First-principles data

## CdCu3SnSiO8 (space group R3m)
vdW-DF2 results
conventional cell volume (hexagonal axes, Z = 3): 527.3 Å³

## KTlH2I4 (space group I422)
PET-MAD-S 1.6 (machine-learned potential) results
conventional cell volume: 541.4 Å³
number of formula units Z: 2

## NaLiS2 (space group P-6m2)
MACE-MPA-0 (machine-learned potential) results
conventional cell volume: 317.5 Å³
number of formula units Z: 4

## CuVO3 (space group C2/c)
r2SCAN+U results
conventional cell volume: 524.4 Å³
number of formula units Z: 8

## YMg2Pd3 (space group Cmmm)
r²SCAN results
conventional cell volume (12 atoms): 214.0 Å³

## Hg2BeSeTe2 (space group P3m1)
PET-MAD-S 1.6 (machine-learned potential) results
conventional cell volume: 175.7 Å³
number of atoms in the cell: 6
volume per atom: 29.29 Å³

## SiGeN2O (space group P1)
r²SCAN results
conventional cell volume (Z = 2): 122.1 Å³

## Ga2Te2Se (space group I41md)
LC-ωPBE results
conventional cell volume (20 atoms): 667.9 Å³